DFT results

| compound | symmetry | functional | result |
|---|---|---|---|
| francium nickel fluoride (Fr$_{2}$NiF$_{4}$) | I4/mmm | PET-MAD-S 1.6 (machine-learned potential) | volume of the conventional unit cell (Z = 2) 349.0 Å³ |
| cesium copper fluoride (CsCuF$_{6}$) | P4$_{2}$/mcm | r²SCAN | volume of the conventional unit cell 290.4 Å³; number of formula units Z 2 |
| scandium indium gallium oxide (ScIn$_{2}$GaO$_{6}$) | R3 | WC | volume of the conventional unit cell (hexagonal axes) 355.5 Å³; number of atoms in the cell 30 |
| 4H-CdBr$_{2}$ | - | r2SCAN+rVV10 | volume of the conventional unit cell (6 atoms) 172.4 Å³ |
| intermetallic NiPt$_{4}$Ga$_{2}$ | Ibam | r²SCAN | volume of the conventional unit cell 406.6 Å³; number of formula units Z 4 |
| ordered Sr$_{0.5}$Ca$_{0.5}$Cu | Fm-3m | HSE | volume of the conventional unit cell (16 atoms) 414.9 Å³; volume per atom 25.93 Å³ |
| MgCdO2 | R-3m | r²SCAN | volume of the conventional unit cell (hexagonal axes) 134.5 Å³; number of formula units Z 3 |
| lanthanum indium fluoride (LaInF$_{4}$) | C2/c | r²SCAN | volume of the conventional unit cell (24 atoms) 498.2 Å³ |
| Mg3ZnGe2Si2O12 | P1 | SevenNet-l3i5+D3(BJ) (machine-learned potential) | volume of the conventional unit cell 213.6 Å³; number of formula units Z 1 |
| InGaSe2 | Cm | PET-OMAD-S+D3(BJ) (machine-learned potential) | volume of the conventional unit cell 404.2 Å³; number of formula units Z 4 |
| AgGeSb$_{2}$ | I-42d | r²SCAN | volume of the conventional unit cell 475.7 Å³; number of atoms in the cell 16; volume per atom 29.73 Å³ |
| CH$_{8}$AsN$_{3}$O$_{4}$ | P2$_{1}$/c | r2SCAN+D3(BJ) | volume of the conventional unit cell (68 atoms) 618.5 Å³; volume per atom 9.095 Å³ |